DFT results

According to SevenNet-l3i5 (machine-learned potential), monoclinic Sn4C5 (space group No. 12) has a volume of the conventional unit cell (Z = 2) of 268.0 Å³ and a volume per atom of 14.89 Å³.

At the LDA level, tetragonal Y2PN2 (space group No. 139) shows a volume of the conventional unit cell (10 atoms) of 161.0 Å³.

At the r2SCAN0 level, hexagonal Sr2Ag2PAs (space group No. 187) shows a volume of the conventional unit cell of 143.8 Å³ and a number of formula units Z of 1.

At the r2SCAN+rVV10 level, La5SeP4 (space group R-3m) shows a volume of the conventional unit cell (hexagonal axes, 30 atoms) of 832.8 Å³.

According to PET-MAD-S 1.6+D3(BJ) (machine-learned potential), In4Ga3AlN8 (space group Pm) has a volume of the conventional unit cell of 210.2 Å³, a number of formula units Z of 1 and a volume per atom of 13.14 Å³.

According to r2SCAN, monoclinic Ti2Mo3Al5 (space group No. 11) has a volume of the conventional unit cell of 307.0 Å³, a number of formula units Z of 2 and a volume per atom of 15.35 Å³.

According to EAM (force field), hexagonal AgMg3 (space group No. 194) has a volume of the conventional unit cell (Z = 2) of 168.5 Å³.

At the HSE06 level, Zr2AuGa (space group I4/mmm) shows a volume of the conventional unit cell of 153.2 Å³ and a number of atoms in the cell of 8.

According to SevenNet-0 (machine-learned potential), rhombohedral BaPd2Ga (space group No. 166) has a volume of the conventional unit cell (hexagonal axes, 12 atoms) of 290.7 Å³ and a volume per atom of 24.22 Å³.

According to r2SCAN, cubic Rb2SiF6 (space group No. 225) has a volume of the conventional unit cell (Z = 4) of 592.9 Å³.

At the PBEsol level, hexagonal diamond Si (space group No. 194) shows a volume of the conventional unit cell (4 atoms) of 80.07 Å³ and a volume per atom of 20.02 Å³.

At the PBE level, β-MnO2 (space group P42/mnm) shows a volume of the conventional unit cell of 56.49 Å³ and a number of atoms in the cell of 6.

At the r2SCAN level, Pb5C3Ge2 (space group I-4m2) shows a volume of the conventional unit cell (Z = 2) of 472.7 Å³.

According to PET-MAD-S 1.6+D3(BJ) (machine-learned potential), Cs2Tl3I2Br3 (space group C2/m) has a volume of the conventional unit cell (20 atoms) of 863.4 Å³.

At the r2SCAN level, cubic BeCd3Se4 (space group No. 215) shows a volume of the conventional unit cell of 203.5 Å³, a number of atoms in the cell of 8 and a volume per atom of 25.44 Å³.

According to r2SCAN, orthorhombic LaAg2Al4 (space group No. 65) has a volume of the conventional unit cell of 280.4 Å³, a number of atoms in the cell of 14 and a volume per atom of 20.03 Å³.

According to r2SCAN+U, monoclinic Li2CrV3O8 (space group No. 15) has a volume of the conventional unit cell of 565.0 Å³ and a number of atoms in the cell of 56.

At the LDA level, TaNbP2 (space group Pmm2) shows a volume of the conventional unit cell (8 atoms) of 123.1 Å³ and a volume per atom of 15.39 Å³.

According to PBEsol, trigonal Cu5FeSe6 (space group No. 156) has a volume of the conventional unit cell (Z = 1) of 224.4 Å³.

At the r2SCAN level, monoclinic Ir3Ni3Ge2Si2 (space group No. 8) shows a volume of the conventional unit cell (20 atoms) of 279.0 Å³.

According to r2SCAN, cubic FeBe4Si (space group No. 216) has a volume of the conventional unit cell of 196.1 Å³ and a number of formula units Z of 4.

At the PET-OMat-S (machine-learned potential) level, IrRh3Cu (space group Cm) shows a volume of the conventional unit cell (10 atoms) of 137.4 Å³.

According to r2SCAN+SOC, cubic Ce (space group No. 225) has a volume of the conventional unit cell of 101.6 Å³ and a number of atoms in the cell of 4.

At the r2SCAN+rVV10 level, triclinic RhHg7As16 (space group No. 1) shows a volume of the conventional unit cell of 595.4 Å³, a number of formula units Z of 1 and a volume per atom of 24.81 Å³.

At the rev-vdW-DF2 level, orthorhombic AlInN2 (space group No. 51) shows a volume of the conventional unit cell of 135.6 Å³ and a number of formula units Z of 2.

At the r2SCAN level, Co4Rh4IrBe3 (space group P4/mmm) shows a volume of the conventional unit cell (Z = 1) of 136.9 Å³.

According to r2SCANh, Mg8Hg8Zn16OS31 (space group Cm) has a volume of the conventional unit cell of 2739 Å³ and a number of atoms in the cell of 128.

At the r2SCAN level, rhombohedral Ti3MoC3N (space group No. 160) shows a volume of the conventional unit cell (hexagonal axes, Z = 3) of 239.9 Å³ and a volume per atom of 9.997 Å³.

According to PBE+D3(BJ), monoclinic Sn3S4Se2 (space group No. 8) has a volume of the conventional unit cell (Z = 2) of 424.0 Å³.

According to PBE, monoclinic CuGaAsCl (space group No. 9) has a volume of the conventional unit cell of 388.6 Å³ and a number of formula units Z of 4.

At the PBE level, orthorhombic TaOs2 (space group No. 62) shows a volume of the conventional unit cell (12 atoms) of 187.1 Å³.

According to r2SCAN+rVV10, orthorhombic Ti5As2 (space group No. 62) has a volume of the conventional unit cell of 452.8 Å³ and a number of atoms in the cell of 28.